First-principles data

PET-OMat-S (machine-learned potential) run on Al3Bi3Cd3S2Se (space group Cm, No. 8), on the lattice of Cd3Ga3Bi3SeS2 finished: lowest zone-centre optic mode frequency (negative when imaginary) = 36.55 cm^-1
DFT (PBEsol) run on CuBi2ReO6 (space group C2/m) finished: lowest zone-centre optic mode frequency (negative when imaginary) = -50.08 cm^-1
DFT-LDA run on AgF2Rb (space group R-3m, No. 166) finished: lowest zone-centre optic mode frequency (negative when imaginary) = 82.28 cm^-1
PET-MAD-S 1.6 (machine-learned potential) run on η-Hf3N2, at 4.5 GPa finished: lowest zone-centre optic mode frequency (negative when imaginary) = 106.2 cm^-1
DFT (PBEsol) run on Al2B3N4Sb (space group Imm2) finished: lowest zone-centre optic mode frequency (negative when imaginary) = 66.28 cm^-1
r2SCAN meta-GGA run on AsB4PSb2 (space group R3m, No. 160), -0.5% uniaxial strain along [11-20] finished: lowest zone-centre optic mode frequency (negative when imaginary) = 82.51 cm^-1
DFT-LDA run on Ag2GeS2Te (space group Cmc21) finished: lowest zone-centre optic mode frequency (negative when imaginary) = 23.39 cm^-1
rVV10 run on Sc2PbS4 (space group R-3m) finished: lowest zone-centre optic mode frequency (negative when imaginary) = 15.20 cm^-1
DFT (PBEsol) run on LiTiRuAs (space group F-43m) finished: lowest zone-centre optic mode frequency (negative when imaginary) = 203.3 cm^-1, direction-averaged optical dielectric constant = 20.63, long-wavelength index of refraction (isotropic average) = 4.542, optical birefringence (extraordinary minus ordinary) = 0.000
HSE06 hybrid DFT run on Mo2VZr2 (space group R-3m, No. 166) finished: lowest zone-centre optic mode frequency (negative when imaginary) = 140.7 cm^-1
r2SCAN meta-GGA run on Cu2LaSn3 (space group P6/mmm, No. 191) finished: lowest zone-centre optic mode frequency (negative when imaginary) = -25.17 cm^-1
PET-MAD-S 1.6 (machine-learned potential) run on PdPtRuTa (space group Pmmm, No. 47) finished: lowest zone-centre optic mode frequency (negative when imaginary) = 92.41 cm^-1